Simulation summary

At the PET-OMat-S (machine-learned potential) level, Fe2PBr (R-3m, rhombohedral) shows a cell volume (hexagonal axes, Z = 3) of 187.1 Å³.

According to DFT-PBEsol, intermetallic AuCu4 (I4/mmm, tetragonal) has a cell volume V (Z = 2) of 125.6 Å³.

At the PBEsol+D3(BJ) level, LiZnP (F-43m) shows a unit cell volume (12 atoms) of 176.0 Å³.

According to DFT-r2SCAN, β-Nb2N has a volume of the unit cell (9 atoms) of 121.2 Å³.

According to DFT-r2SCAN, Ca4Sn9Te13 (calcium tin telluride) (I4/m, tetragonal) has a volume of the unit cell (52 atoms) of 1698 Å³.

According to EAM (force field), TaWMo2 (Cmm2) has a unit cell volume of 129.5 Å³ and a number of formula units Z of 2.

According to DFT-HSE06, Nb2MoRu (Fm-3m) has a cell volume of 255.5 Å³ and a number of atoms in the cell of 16.

According to revPBE+D3(BJ), AgBiSeTe (R3m, rhombohedral) has a cell volume V (hexagonal axes) of 372.2 Å³ and a number of formula units Z of 3.

According to SevenNet-l3i5 (machine-learned potential), ScIn2GaN4 (Cmmm) has a volume of the unit cell of 191.1 Å³, a number of formula units Z of 2 and a volume per atom of 11.94 Å³.

At the SevenNet-0 (machine-learned potential) level, CaCu2O3 (calcium copper oxide) (Pmmn, orthorhombic) shows a cell volume of 152.7 Å³, a number of atoms in the cell of 12 and a volume per atom of 12.72 Å³.

At the DFT-r2SCAN level, CsGaP (cesium gallium phosphide) (P4_2/mcm, tetragonal) shows a unit cell volume (12 atoms) of 574.2 Å³.

According to r2SCANh, Mn3Ta2O8 (manganese tantalum oxide) (I4_1/a, tetragonal) has a volume of the unit cell (Z = 8) of 1233 Å³ and a volume per atom of 11.86 Å³.

At the optB86b-vdW level, Mo2SSe3 (P3m1) shows a cell volume V (6 atoms) of 118.8 Å³.

At the DFT-HSE06 level, LaSn2Sb (lanthanum tin antimonide) (P4/mmm, tetragonal) shows a cell volume of 110.6 Å³ and a number of formula units Z of 1.

At the SG4 level, intermetallic BaRh3Ni2 (P6/mmm, hexagonal) shows a unit-cell volume (Z = 1) of 97.91 Å³.

According to PET-MAD-S 1.6 (machine-learned potential), intermetallic TaV2Mo3 (I4/mmm, tetragonal) has a conventional cell volume (Z = 4) of 368.5 Å³.